First-principles data

Task: estimate the DFT (r2SCAN) result for Cu<sub>3</sub>Ti<sub>2</sub>TaO<sub>8</sub> (P2/m, No. 10).
Answer: volume of the unit cell 179.2 Å³ and number of formula units Z 1

Q: What does DFT (LDA) give for Zn2LaCu (F-43m)?
A: The volume of the unit cell (Z = 4) is 288.6 Å³.

Q: What does DFT (r2SCAN) give for Mg<sub>16</sub>ZnAl<sub>12</sub> (Cm, No. 8)?
A: The volume of the unit cell (58 atoms) is 1128 Å³ and the volume per atom is 19.45 Å³.

Task: estimate the GFN1-xTB (tight binding) result for SnGeSi<sub>4</sub> (Cm, No. 8).
Answer: volume of the unit cell 616.6 Å³ and number of atoms in the cell 24

Q: What does DFT (r2SCAN) give for ordered Hf<sub>1.5</sub>Zr<sub>2.5</sub>N (Ibam, No. 72)?
A: The volume of the unit cell is 751.2 Å³, the number of atoms in the cell is 40 and the volume per atom is 18.78 Å³.

Task: estimate the PBE+D3(BJ) result for B<sub>2</sub>NP (P-6m2, No. 187).
Answer: volume of the unit cell (Z = 1) 48.49 Å³ and volume per atom 12.12 Å³

Q: What does HSE06+D3 give for TlBi<sub>3</sub>In<sub>7</sub>SbS<sub>18</sub> (Pm, No. 6)?
A: The volume of the unit cell (30 atoms) is 676.5 Å³.

Q: What does DFT (r2SCAN) give for Re2Au5Al2Si2 (I4/mmm)?
A: The volume of the unit cell is 336.4 Å³ and the number of atoms in the cell is 22.

Q: What does r2SCAN+rVV10 give for ZrSn<sub>2</sub>SeS<sub>5</sub> (P3m1, No. 156)?
A: The volume of the unit cell (9 atoms) is 210.5 Å³ and the volume per atom is 23.39 Å³.

Task: estimate the DFT (r2SCAN) result for LaGa<sub>3</sub>O<sub>6</sub> (R3, No. 146).
Answer: volume of the unit cell (hexagonal axes, Z = 3) 408.0 Å³

Task: estimate the PET-OMAD-S (machine-learned potential) result for MnP-type palladium monogermanide (Pnma, No. 62).
Answer: volume of the unit cell (8 atoms) 126.5 Å³

Q: What does DFT (r2SCAN) give for NbNi<sub>2</sub> (Immm, No. 71)?
A: The volume of the unit cell (6 atoms) is 77.06 Å³ and the volume per atom is 12.84 Å³.

Task: estimate the BLYP result for zinc metavanadate (ZnV<sub>2</sub>O<sub>6</sub>) (C2/m, No. 12).
Answer: volume of the unit cell 248.7 Å³, number of atoms in the cell 18 and volume per atom 13.82 Å³

Q: What does DFT (r2SCAN) give for potassium fluorogermanate (K<sub>2</sub>GeF<sub>6</sub>) (P6<sub>3</sub>mc, No. 186)?
A: The volume of the unit cell (Z = 2) is 260.3 Å³.

Q: What does DFT (PBEsol) give for BeCd<sub>2</sub>Zn<sub>5</sub>S<sub>8</sub> (R3m, No. 160)?
A: The volume of the unit cell (hexagonal axes, 48 atoms) is 952.9 Å³.

Task: estimate the PBE+D3(BJ) result for TiSnS<sub>2</sub>Se<sub>2</sub> (C2/m, No. 12).
Answer: volume of the unit cell (Z = 2) 265.0 Å³ and volume per atom 22.09 Å³

Q: What does DFT (r2SCAN) give for CaAl<sub>4</sub> (I4/mmm, No. 139)?
A: The volume of the unit cell is 210.4 Å³ and the number of formula units Z is 2.

Q: What does rSCAN give for NaCdP (F-43m, No. 216)?
A: The volume of the unit cell is 258.8 Å³ and the number of atoms in the cell is 12.

Q: What does PET-OMAD-S (machine-learned potential) give for alpha-diplatinum silicide (remark: doubtful)?
A: The volume of the unit cell (6 atoms) is 91.40 Å³.

Q: What does DFT (PBE) give for TiFeSb4 (I422)?
A: The volume of the unit cell (12 atoms) is 254.0 Å³ and the volume per atom is 21.16 Å³.

Q: What does DFT (PBE) give for Cr<sub>3</sub>MoO<sub>12</sub> (P4, No. 75)?
A: The volume of the unit cell is 231.9 Å³ and the number of atoms in the cell is 16.

Task: estimate the hybrid DFT (HSE06) result for Ti<sub>5</sub>Al (Cmmm, No. 65).
Answer: volume of the unit cell 201.6 Å³ and number of formula units Z 2

Task: estimate the DFT (PBEsol) result for Sc<sub>2</sub>GaN<sub>3</sub> (P4/mmm, No. 123).
Answer: volume of the unit cell 128.0 Å³, number of atoms in the cell 12 and volume per atom 10.67 Å³

Q: What does PET-OMAD-S (machine-learned potential) give for AlB2P3 (R32)?
A: The volume of the unit cell (hexagonal axes, 36 atoms) is 524.6 Å³ and the volume per atom is 14.57 Å³.

Q: What does DFT (r2SCAN) give for TaAsO4 (P-1)?
A: The volume of the unit cell is 326.4 Å³, the number of atoms in the cell is 24 and the volume per atom is 13.60 Å³.

Task: estimate the DFT (r2SCAN) result for CaFe<sub>2</sub>Cr<sub>3</sub>O<sub>8</sub> (R-3m, No. 166).
Answer: volume of the unit cell (hexagonal axes, 42 atoms) 459.5 Å³ and volume per atom 10.94 Å³

Task: estimate the DFT (r2SCAN) result for La<sub>3</sub>ZrIr<sub>2</sub>Rh<sub>2</sub> (P4mm, No. 99).
Answer: volume of the unit cell (Z = 1) 172.4 Å³

Task: estimate the PET-OMAD-S (machine-learned potential) result for LuO2 (C2/m).
Answer: volume of the unit cell 147.3 Å³ and number of atoms in the cell 12

Task: estimate the DFT (PBEsol) result for Ca<sub>3</sub>Ag<sub>3</sub>As<sub>2</sub>P (P-62m, No. 189).
Answer: volume of the unit cell 181.4 Å³, number of atoms in the cell 9 and volume per atom 20.15 Å³

Q: What does optB86b-vdW give for α-tantalum hemicarbide?
A: The volume of the unit cell (Z = 1) is 41.31 Å³.

Q: What does r2SCAN+rVV10 give for antiperovskite Ca3NBi (Pm-3m)?
A: The volume of the unit cell (Z = 1) is 116.1 Å³.

Q: What does DFT (r2SCAN) give for Rb<sub>2</sub>AlH<sub>5</sub> (P4/mmm, No. 123)?
A: The volume of the unit cell (Z = 1) is 138.8 Å³.